compound	symmetry	case	theory	relative weight of four-phonon processes in the scattering of heat-conducting phonons at 600 K (r2SCAN+U Boltzmann transport) [%]	r2SCAN+U BTE phonon MFP at 50% thermal conductivity accumulation at 600 K [nm]
Sr₇Mn₄O₁₅	P2₁/c	temperature: 600	r²SCAN+U	19.5	6.3